Simulation summary

With DFT-LDA, we obtain for In2AlGaTe4 (space group P1, triclinic) a conventional cell volume of 234.4 Å³ and a number of formula units Z of 1.
Calculations on rhombohedral bismuth with GGA-PBE yield a volume of the unit cell (hexagonal axes, 6 atoms) of 221.2 Å³.
With r²SCAN, we obtain for Cs2TiO2S (space group Cmcm) a cell volume V (Z = 4) of 557.5 Å³.
Calculations on PbHfO4 (space group I4_1/a, tetragonal) with r2SCAN+rVV10 yield a cell volume V (24 atoms) of 285.6 Å³ and a volume per atom of 11.90 Å³.
With MS2, we obtain for La2ZrS5 (space group Pnma) a conventional cell volume of 698.6 Å³, a number of formula units Z of 4 and a volume per atom of 21.83 Å³.
Calculations on RbBe4Sb3 (space group R-3m, rhombohedral) with r²SCAN yield a unit cell volume (hexagonal axes) of 542.6 Å³ and a number of atoms in the cell of 24.
Calculations on HfNiSb (space group F-43m, cubic) with r²SCAN yield a unit cell volume (Z = 4) of 223.4 Å³.
With GGA-PBEsol, we obtain for RuFeIr4 (space group Pmmm, orthorhombic) a unit-cell volume of 80.87 Å³ and a number of atoms in the cell of 6.
With GGA-PBEsol, we obtain for Ag3TlGa2Se6 (space group C2/m, monoclinic) a conventional cell volume (Z = 2) of 496.9 Å³ and a volume per atom of 20.70 Å³.
Calculations on In4GaAs2Sb3 (space group Cm) with PET-OMAD-S (machine-learned potential) yield a cell volume of 613.8 Å³ and a number of formula units Z of 2.
Calculations on SnSi7 (space group R3m) with r²SCAN yield a cell volume (hexagonal axes) of 522.0 Å³ and a number of atoms in the cell of 24.
Calculations on RbFeMoF6 (space group I-4m2, tetragonal) with r2SCAN+U yield a cell volume V of 285.7 Å³, a number of atoms in the cell of 18 and a volume per atom of 15.87 Å³.